a-SnSrO₃/GaN insulator-semiconductor interface by r²SCAN with hybrid band edges (remark: a learned potential made the glass) => hole barrier 1.005 eV
crystalline PtTc electrode on a-HfO₂, with 2 interfacial O atoms per nm² by r²SCAN with HSE06 band edges (remark: a learned potential made the glass; doubtful) => hole barrier 2.962 eV